Calculated properties

r²SCAN run on K2BaMnBr6 in P-3m1 (remark: another spin order may be lower) finished: net magnetic moment = 5.0 μB/formula unit
PBEsol+SOC run on Ni₂SnPbO₆ in R3, no. 146 (remark: other calculations of this phase find no net moment) finished: net magnetic moment = 3.99 μB/formula unit
r²SCAN run on Sc₆TeO₁₂ in R-3, no. 148 finished: net magnetic moment = 0.00 μB/formula unit
BEEF-vdW run on V3Mn4Ga in Im-3m finished: net magnetic moment = 2.09 μB/formula unit
r²SCAN+rVV10 run on Fr₂CuMnS₄ in Fddd, no. 70 finished: net magnetic moment = 2.0 μB/formula unit
r²SCAN+SOC run on LaSmN₂ in P4/mmm, no. 123 (remark: another spin order may be lower) finished: net magnetic moment = 4.99 μB/formula unit
r²SCAN run on ScCo2Sn in Fm-3m finished: net magnetic moment = 0.00 μB/formula unit
r²SCAN run on Sr2ZnO3 in P42/mcm finished: net magnetic moment = 0.00 μB/formula unit